Calculated properties

Ti3Pd (Pm-3n) by PBEsol -> unit cell volume 124.6 Å³, number of formula units Z 2, volume per atom 15.58 Å³